Sc$_{3}$OsC$_{4}$ (Immm)
functional: r2SCAN+rVV10
bulk modulus B: 207 GPa

Co$_{4}$Fe$_{3}$Ni (P$\bar{6}$m2)
functional: SevenNet-l3i5 (machine-learned potential)
bulk modulus B: 183 GPa

Hf2CoCuGe2 (Pmc21)
functional: r2SCAN
bulk modulus B: 154 GPa

Sr$_{5}$N$_{2}$Se$_{2}$ (C2/m)
functional: r2SCAN+rVV10
bulk modulus B: 49 GPa

Zr$_{2}$Nb$_{4}$In (I4/mmm)
functional: r2SCAN+rVV10
bulk modulus B: 134 GPa

LaZnPO (P4/nmm)
functional: r2SCAN+rVV10
bulk modulus B: 83 GPa

MnFeGa$_{2}$ (P4/mmm)
functional: r2SCAN
bulk modulus B: 122 GPa

RbLaMo$_{2}$O$_{8}$ (P4/nnc)
functional: r2SCAN
bulk modulus B: 44 GPa